First-principles data

AgAsClIn in No. 24 | DFT (PBEsol) | cell volume 434.5 Å³ | number of formula units Z 4
CeNb2Sb4 in C2/m | r2SCAN+rVV10 | volume of the unit cell 342.9 Å³ | number of formula units Z 2
S₂SeTeZn₄ in No. 82 | r2SCAN meta-GGA | volume of the unit cell 358.2 Å³ | number of atoms in the cell 16
Fe₃Pd in No. 225 | DFT (PBEsol) | unit cell volume (16 atoms) 199.1 Å³
SiSn in P-3m1 | DFT (PBE) | conventional cell volume 109.9 Å³ | number of formula units Z 2
GeO₃Zn in No. 15 | PET-OMat-S (machine-learned potential) | conventional cell volume (Z = 8) 500.2 Å³
BaSr3Ag4Bi4 in C2/m | r2SCAN+rVV10 | unit cell volume (24 atoms) 729.6 Å³
Ir4Ga3Ge in P4/mmm | r2SCAN-L | unit cell volume (8 atoms) 114.5 Å³
WRhCu4 in F-43m | HISS | volume of the unit cell 293.7 Å³ | number of formula units Z 4
CuIrZn₂ in No. 123 | r2SCAN meta-GGA | cell volume V (Z = 1) 52.08 Å³
FeF2 in I-42d | r2SCAN+U | volume of the conventional unit cell 306.5 Å³ | number of formula units Z 4 | volume per atom 25.54 Å³
Cd₂SeTe in No. 156 | DFT-LDA | volume of the unit cell 119.0 Å³ | number of formula units Z 1
Cr3Mn3In2 in P4/mmm | r2SCAN meta-GGA | volume of the unit cell (8 atoms) 128.4 Å³
AsClSe in No. 11 | HSE06+D3(BJ) | cell volume V 141.5 Å³ | number of atoms in the cell 6 | volume per atom 23.58 Å³
CSi3 in P3m1 | DFT-LDA | unit-cell volume 56.59 Å³ | number of formula units Z 1
Ag₂Au₇In₂ in No. 12 | MACE-MPA-0 (machine-learned potential) | cell volume 440.1 Å³ | number of atoms in the cell 22